First-principles data

## rhombohedral SnSi<sub>6</sub>Ge<sub>7</sub> (R3, No. 146)
PBEsol results
volume of the conventional unit cell (hexagonal axes, Z = 3): 935.8 Å³
volume per atom: 22.28 Å³

## hexagonal MnGa<sub>2</sub>SiO<sub>6</sub> (P-6m2, No. 187)
PBEsol results
volume of the conventional unit cell: 104.7 Å³
number of formula units Z: 1

## trigonal ordered GaGeSe<sub>0.5</sub>S<sub>0.5</sub> (P3m1, No. 156)
r2SCAN+D4 results
unit-cell volume (6 atoms): 138.8 Å³
volume per atom: 23.13 Å³

## tetragonal intermetallic Rh<sub>3</sub>AgZn<sub>4</sub> (P4/mmm, No. 123)
r2SCAN results
unit cell volume (Z = 1): 110.6 Å³
volume per atom: 13.83 Å³

## cubic intermetallic ZrMoCo<sub>4</sub> (F-43m, No. 216)
PBEsol results
conventional cell volume: 296.9 Å³
number of atoms in the cell: 24

## monoclinic WAlO<sub>4</sub> (tungsten aluminum oxide) (C2/m, No. 12)
PET-OMAD-S+D3(BJ) (machine-learned potential) results
unit-cell volume (24 atoms): 235.4 Å³

## tetragonal KBaI<sub>3</sub> (potassium barium iodide) (P4/mbm, No. 127)
PBE results
volume of the unit cell: 558.2 Å³
number of atoms in the cell: 10
volume per atom: 55.82 Å³

## PbSnO4 (Cmmm)
r2SCAN0 results
unit cell volume: 151.6 Å³
number of formula units Z: 2

## rhombohedral CsAgF<sub>6</sub> (cesium silver fluoride) (R-3, No. 148)
r2SCAN results
volume of the unit cell (hexagonal axes, Z = 3): 419.0 Å³

## rhombohedral In<sub>2</sub>S<sub>3</sub> (indium sulfide) (R-3m, No. 166)
PBE+D3(BJ) results
conventional cell volume (hexagonal axes, 15 atoms): 331.4 Å³

## spinel ZnGa<sub>2</sub>O<sub>4</sub> (Fd-3m, No. 227)
BEEF-vdW results
unit-cell volume (Z = 8): 609.9 Å³

## CaAu3Si (P4/nmm)
r2SCAN results
volume of the unit cell: 203.8 Å³
number of atoms in the cell: 10

## orthorhombic CdBO<sub>2</sub>F (Cmc2<sub>1</sub>, No. 36)
r2SCAN results
volume of the conventional unit cell (20 atoms): 266.0 Å³

## U4Os7Si6 (I4/mmm)
r2SCAN results
volume of the conventional unit cell (34 atoms): 575.3 Å³

## cubic intermetallic Co<sub>6</sub>IrPd (Fm-3m, No. 225)
r2SCAN results
unit cell volume: 385.6 Å³
number of atoms in the cell: 32

## rhombohedral GeS (R3m, No. 160)
r2SCAN results
remark: doubtful: it relaxed to a cell whose proportions differ from the given one's by over 8%
unit cell volume (hexagonal axes, Z = 3): 127.6 Å³
volume per atom: 21.27 Å³